## Ti₁₀Ge₆C [#162]
r²SCAN results
absorption cross section per unit volume of a small sphere in water from 400 to 700 nm: 14 μm²/μm³
absorption cross section per unit volume of a small sphere in water from 700 to 1350 nm: 5.2 μm²/μm³

## NbScB₃ [#63]
r²SCAN results
net spin moment: 0.00 μB per atom

## In₂CuPS₂ [#119]
r²SCAN results
energy above the ground-state hull: 16 meV/atom
E_coh per atom: 3.53 eV/atom
density ρ: 4.73 g/cm³

## Sr3N2 [R-3]
r²SCAN results
solar absorptance of an opaque sample: 75 %
T_lum (film thickness 10 nm): 57 %
spectral width of the hyperbolic regime: 0.00 eV
⟨ε2^inter⟩ (800–2500 nm): 2.8

## CoSi₂ deposited on diamond(100)
r²SCAN results
specific interfacial energy: 2.94 J/m2

## Ca₂Ba₂OSe₂F₂ [#139]
r²SCAN results
minimum Ca–O interatomic distance: 2.28 Å
minimum Ba–F interatomic distance: 2.67 Å
minimum Ca–Se interatomic distance: 3.02 Å

## TaO₂ [#88], hole carriers
r²SCAN + spin-orbit coupling results
remark: The undoped crystal's own electrons and holes change the coefficient by 10 μV/K or more up to 10¹⁹ per cm³ at 600 K and up to 10²⁰ at 900 K, and the second set's often at heavier doping and lower temperature too. Those values, of which some even have their sign reversed, hang on the gap, and on giving electrons and holes the same relaxation time. r2SCAN usually makes a gap too narrow. HSE06 gives these bands a gap of 1.32 eV; The holes are so heavy that they may hop rather than move in bands, which the calculation assumes
Seebeck coefficient (1e+18 cm⁻³ doping, 300 K): 688 μV K⁻¹
Seebeck coefficient (1e+19 cm⁻³ doping, 300 K): 490 μV K⁻¹
Seebeck coefficient (1e+20 cm⁻³ doping, 300 K): 295 μV K⁻¹
Seebeck coefficient (1e+21 cm⁻³ doping, 300 K): 136 μV K⁻¹

## Cu₂AgPt₂ [#107], lattice fixed to that of Co₂AgCu₂
GGA-PBEsol results
mean nearest-neighbour (NN) spacing: 2.466 Å
mean bond length between the Pt site and its 12 nearest neighbours: 2.647 Å

## Ga₄Rh₂Y₃ [#12]
r²SCAN results
bulk modulus K: 92 GPa

## loellingite FeAs₂
r²SCAN results
specific heat capacity at constant volume cV (T = 298 K): 0.327 J/g·K

## B2 MgLa (111) [#221], Mg-terminated, with La beneath
r²SCAN results
E_vac − EF: 3.34 eV

## Al₀.₇₉Y₀.₂₁O₁.₅ glass
r²SCAN+rVV10 results
remark: a learned potential made the glass; this method failed its lab check; its conductivities tend to be low
Allen-Feldman thermal conductivity at 300 K: 1.21 W/(m·K)
heat diffusivity at 300 K: 0.506 mm²/s

## C13H11N [Pc]
r²SCAN+rVV10 results
calculated smallest direct gap: 2.45 eV

## MnIrV [#194]
GGA-PBEsol results
density of states N(E) averaged over approximately EF ± 0.2 eV: 1.037 states/eV per atom
G_VRH: 139.5 GPa
Young's modulus E in the Hill approximation: 362.4 GPa
elastic stiffness c11: 493.6 GPa
elastic stiffness c12: 256.1 GPa
elastic stiffness c13: 146.3 GPa

## GaScBa₂Se₅ [#36], at a temperature of 300 K
r²SCAN+rVV10 results
ω at 50% κph accumulation (100 nm grains): 47 cm^-1
ω at 90% κph accumulation (100 nm grains): 130 cm^-1

## MnZnMg₁₄O₁₆ [#123]
r²SCAN+U results
energy above the ground-state hull: 13 meV/atom
density ρ: 3.94 g/cm³

## Ir₂SnS₅ [#10]
r²SCAN+rVV10 results
E_exfol: 19.1 meV/Å²
exfoliation energy: 31 meV/atom
IE (monolayer): 6.53 eV

## ZnCu₂Ti [#225]
r²SCAN results
perceptual lightness L*: 71
redness (a*): -2
CIELAB b* (+ yellow, − blue): 7
C*: 8

## SnAg₂SrSeS₃ [#1]
HSE results
calculated smallest direct gap: 1.61 eV
calculated energy gap including spin-orbit interaction: 0.94 eV
calculated lowest direct bandgap including spin-orbit interaction: 1.61 eV

## tetragonal CrKF₃
r²SCAN+U results
avg. Bader charge (K): 0.90 e
avg. Bader charge (Cr): 1.59 e
avg. Bader charge (F): -0.83 e

## Ag2MnAlSe4 [I-4], at 300 K
r²SCAN+rVV10 results
median mean free path (MFP) of heat-conducting phonons: 23 nm
median phonon group velocity (heat-carrying modes): 1.4 km s⁻¹
median τ of heat-carrying phonons: 14 ps

## KDy(CO3)2 [C2/c], (001) surface, ending in O over O and O
r²SCAN results
out-of-plane displacement of outer oxygen atoms (positive away from the slab centre): 0.03 Å

## Ti2TaS5Se [P3m1]
r²SCAN+D3(BJ) results
frequency of the lowest Γ-point optical mode (negative values denote imaginary frequencies): 27.09 cm^-1

## Pb2LaTaO6 [C2/m]
MACE-MPA-0 (machine-learned potential) results
remark: without LO-TO splitting
highest phonon wavenumber at q = 0 (without LO–TO splitting): 714 cm^-1